Calculated properties

Compound	Symmetry	Method	Result
ZnK₂SiO₄	Pca2₁	DFT-r2SCAN	energy above hull 0.0 meV/atom; cohesive energy 4.74 eV/atom; density 3.41 g/cm³
CuTiO₃ (copper titanate)	P1̄	DFT-r2SCAN	energy above hull 50 meV/atom; cohesive energy 5.67 eV/atom; density 5.03 g/cm³
Tl2InPaCl8	P2/m	r2SCAN+rVV10	energy above hull 100 meV/atom; cohesive energy 3.67 eV/atom; density 4.41 g/cm³; formation energy with spin-orbit coupling -1.591 eV/atom
WKCsSe₄	P2₁/m	r2SCAN+rVV10	energy above hull 0.0 meV/atom; cohesive energy 3.98 eV/atom; density 4.76 g/cm³; formation energy with spin-orbit coupling -0.990 eV/atom
GdBaI₄	C2/c	r2SCAN+rVV10	energy above hull 57 meV/atom; cohesive energy 3.81 eV/atom; density 5.70 g/cm³; formation energy with spin-orbit coupling -1.738 eV/atom
CdBaRb₂As₂	Pmc2₁	r2SCAN+rVV10	energy above hull 2 meV/atom; cohesive energy 2.67 eV/atom; density 4.97 g/cm³
PuPtNaO₆	P3̄1c	DFT-r2SCAN	energy above hull 110 meV/atom; cohesive energy 4.69 eV/atom; density 7.58 g/cm³; formation energy with spin-orbit coupling -1.764 eV/atom
SrCaO₂H₂Br₂	P3m1	DFT-r2SCAN	energy above hull 12 meV/atom; cohesive energy 4.29 eV/atom; density 3.57 g/cm³